DFT results

Formula & Space group & Method & Result \\
\hline
Nb$_{2}$Fe$_{3}$Ru & P6$_{3}$/mmc & r2SCAN meta-GGA & interband ε2 (0.5 eV) 145; interband ε2 (0.75 eV) 78; interband ε2 (1 eV) 63; interband ε2 (1.25 eV) 51; interband ε2 (1.5 eV) 40; interband ε2 (2 eV) 31 \\
HfZnAl & P-6m2 & r2SCAN meta-GGA & interband ε2 (3 eV) 16; interband ε2 (5 eV) 13 \\
YMg$_{11}$Rh & C2/m & r2SCAN meta-GGA & interband ε2 (0.5 eV) 110; interband ε2 (0.75 eV) 64; interband ε2 (1 eV) 38; interband ε2 (1.25 eV) 25; interband ε2 (1.5 eV) 22; interband ε2 (2 eV) 18 \\
ZrRhAl & Pnma & r2SCAN meta-GGA & interband ε2 (3 eV) 17; interband ε2 (5 eV) 8.9 \\
CaNi$_{4}$As$_{2}$ & R$\bar{3}$m & r2SCAN meta-GGA & interband ε2 (0.5 eV) 45; interband ε2 (0.75 eV) 38; interband ε2 (1 eV) 36; interband ε2 (1.25 eV) 21; interband ε2 (1.5 eV) 18; interband ε2 (2 eV) 13 \\
Cu$_{4}$Au$_{5}$Ga$_{2}$ & C2/m & r2SCAN meta-GGA & interband ε2 (0.5 eV) 131; interband ε2 (0.75 eV) 88; interband ε2 (1 eV) 45; interband ε2 (1.25 eV) 24; interband ε2 (1.5 eV) 16; interband ε2 (2 eV) 10 \\
Ca$_{4}$Pd$_{2}$Pt & R$\bar{3}$m & r2SCAN meta-GGA & interband ε2 (0.5 eV) 42; interband ε2 (0.75 eV) 61; interband ε2 (1 eV) 34; interband ε2 (1.25 eV) 17; interband ε2 (1.5 eV) 17; interband ε2 (2 eV) 15 \\
WPd$_{2}$Pt & P4mm & r2SCAN meta-GGA & interband ε2 (3 eV) 19; interband ε2 (5 eV) 6.9 \\
AuTi$_{5}$N$_{4}$ & R$\bar{3}$m & r2SCAN meta-GGA & interband ε2 (3 eV) 5.7; interband ε2 (5 eV) 7.2 \\
HfTa2B4 & Immm & r2SCAN meta-GGA & interband ε2 (3 eV) 14; interband ε2 (5 eV) 10 \\
VWIr$_{3}$ & P$\bar{1}$ & r2SCAN meta-GGA & interband ε2 (0.5 eV) 129; interband ε2 (0.75 eV) 80; interband ε2 (1 eV) 59; interband ε2 (1.25 eV) 47; interband ε2 (1.5 eV) 42; interband ε2 (2 eV) 38 \\
MnFe$_{2}$B$_{4}$ & Immm & r2SCAN meta-GGA & interband ε2 (0.5 eV) 53; interband ε2 (0.75 eV) 41; interband ε2 (1 eV) 31; interband ε2 (1.25 eV) 25; interband ε2 (1.5 eV) 26; interband ε2 (2 eV) 24 \\